First-principles data

We ran r²SCAN on Sr4Hf3SnO12 (space group P-1) and found that its stiffness coefficient c44 is 98.0 GPa, its stiffness coefficient c55 is 92.9 GPa, its stiffness coefficient c66 is 96.3 GPa, its stiffness coefficient c14 is -0.4 GPa, its stiffness coefficient c15 is 0.0 GPa and its stiffness coefficient c16 is -0.1 GPa.
When hole transport in monoclinic SnI₂ (space group No. 12) is calculated with HSE06 + SOC, the absolute Seebeck coefficient S(T = 600 K) at doping level N = 1e+18 cm⁻³ is 619 μV/K, the absolute Seebeck coefficient S(T = 600 K) at doping level N = 1e+19 cm⁻³ is 422 μV/K, the absolute Seebeck coefficient S(T = 600 K) at doping level N = 1e+20 cm⁻³ is 235 μV/K and the absolute Seebeck coefficient S(T = 600 K) at doping level N = 1e+21 cm⁻³ is 83 μV/K.
When Ca2RhAu (space group P4/mmm) is calculated with r²SCAN, the plasma energy is 4.23 eV, the Fermi-surface rms average of vF is 7.63 ×10⁵ m/s, the electrical resistivity times electron MFP is 22.3 ×10⁻¹⁶ Ω m², the lowest plasma frequency ωp is 4.01 eV, the Drude plasma energy (maximum over directions) is 4.33 eV and the resistivity scaling figure of merit ρλ for the best axis is 21.8 ×10⁻¹⁶ Ω m².
We ran r²SCAN on trigonal LaMgPt₂Si₂ (space group No. 164) and found that its maximum ρλ over the transport axes is 23.0 ×10⁻¹⁶ Ω m².